First-principles data

compound	space group	system	method	result
Bi2O2S (bismuth oxysulfide)	#58	element: O	r2SCAN, harmonic	ratio of the lowest phonon gap's upper edge to its lower (1 if there is no gap) by r2SCAN 1; zero-point energy by r2SCAN 39.8 meV per atom; vibrational entropy at 298 K by r2SCAN 166.0 J/(mol K); harmonic heat capacity at 298 K by r2SCAN 111.0 J/(mol K); mean frequency of O's vibrations by r2SCAN 368 cm⁻¹; root-mean-square displacement of O along one axis at 298 K by r2SCAN 0.098 Å
BaSrTiO4	#107	-	a learned potential, harmonic, at constant volume, on a structure that the potential relaxed and DFT didn't	harmonic heat capacity at 298 K by a learned potential 144.2 J/(mol K)